Computed values

At the PET-OMat-S (machine-learned potential) level, Ge5C3 [P-43m] shows a unit-cell volume (Z = 1) of 117.7 Å³.

At the PBEsol level, Nb2Co3Al3 [P4mm] shows a unit-cell volume (8 atoms) of 108.0 Å³ and a volume per atom of 13.49 Å³.

At the r2SCAN level, Pd2Au2Zn [I4/mmm] shows a unit-cell volume (Z = 2) of 155.5 Å³.

According to PBE, CsGeI2Br [Pmmm] has a unit-cell volume of 203.1 Å³ and a number of formula units Z of 1.

According to r2SCAN, SrSmCuS3 [Pnma] has a unit-cell volume of 541.2 Å³ and a number of atoms in the cell of 24.

According to PBE, PbGe3 [Cmcm] has a unit-cell volume of 454.1 Å³, a number of atoms in the cell of 16 and a volume per atom of 28.38 Å³.

According to r2SCAN+U, CuVSbO6 [Pc] has a unit-cell volume (18 atoms) of 190.8 Å³ and a volume per atom of 10.60 Å³.

According to r2SCAN, Al3O5 [P-1] has a unit-cell volume of 639.4 Å³ and a number of atoms in the cell of 64.

According to optB86b-vdW, 1T'-TaTe2 [C2/m] has a unit-cell volume (18 atoms) of 473.8 Å³.

At the r2SCAN+D3(BJ) level, As4Te5 [P21/m] shows a unit-cell volume (18 atoms) of 592.2 Å³ and a volume per atom of 32.90 Å³.

According to HSE06, K2SnO3 [Pnma] has a unit-cell volume of 423.4 Å³ and a number of atoms in the cell of 24.

According to revPBE, β-KBH4 has a unit-cell volume (Z = 2) of 165.6 Å³.

According to HSE06, Ag2HgGeTe3S [Cm] has a unit-cell volume (Z = 2) of 483.7 Å³.

According to PET-OMAD-S (machine-learned potential), InBP2 [R3m] has a unit-cell volume (hexagonal axes) of 213.0 Å³ and a number of atoms in the cell of 12.

At the r2SCAN level, Tm6ReO12 [R-3] shows a unit-cell volume (hexagonal axes, Z = 3) of 728.5 Å³.

According to r2SCAN, matlockite-type EuOCl has a unit-cell volume of 106.8 Å³, a number of formula units Z of 2 and a volume per atom of 17.80 Å³.